In3TmSm2Se6 in C2/m, #12
functional: r²SCAN+rVV10
electron density of states mass: 2.7 m_e
effective density of conduction states at 300 K: 1.1e+20 per cm³
distance to the next conduction band: 0.18 eV
hole mass: 0.23 m_e
hole density of states mass: 0.25 m_e
effective density of valence states at 300 K: 3.1e+18 per cm³

cubic BAs, Va_As, in the growth that favours it most
functional: r²SCAN with HSE06 band edges
remark: further charges may be stable
formation energy with Fermi level at valence band top (charge -2): 5.28 eV
formation energy with Fermi level at valence band top (charge -3): 7.08 eV